Pb3UO6 in #62 by r2SCAN -> optical dielectric constant 5.58, frequency of the lowest Γ-point optical mode 20 cm-1, highest zone-centre vibrational frequency including the LO shift 728 cm-1, average polar-mode frequency ⟨ω⟩ 64 cm-1
K2UZrO6 in #225 by r2SCAN -> optical dielectric constant 4.60, frequency of the lowest Γ-point optical mode 79 cm-1, highest zone-centre vibrational frequency including the LO shift 838 cm-1, average polar-mode frequency ⟨ω⟩ 220 cm-1
Na2TlTaSe4 in #42 by r2SCAN -> optical dielectric constant 5.92, lowest optical phonon frequency 25 cm-1, highest zone-centre vibrational frequency including the LO shift 287 cm-1, largest principal refractive index 2.52, mean Born dynamical charge on Tl 2.22 e
lithium hexatitanate in #12 by HSE06 -> optical dielectric constant 4.18, frequency of the lowest Γ-point optical mode 109 cm-1, highest zone-centre vibrational frequency including the LO shift 998 cm-1
Sc(SCN)2Cl in #12 by r2SCAN -> optical dielectric constant 3.67
KAlF4 in Cmcm by r2SCAN -> optical dielectric constant 1.90
lithium hexafluoroarsenate in #148 by r2SCAN -> optical dielectric constant 1.99, lowest optical phonon frequency 106 cm-1, highest zone-centre vibrational frequency including the LO shift 753 cm-1, Li vibrational wavenumber (in phase with its own images) 324 cm-1
Ba2Sr2Ti3GeO12 in #166 by r2SCAN -> optical dielectric constant 4.86, frequency of the lowest Γ-point optical mode -54 cm-1, highest zone-centre vibrational frequency including the LO shift 854 cm-1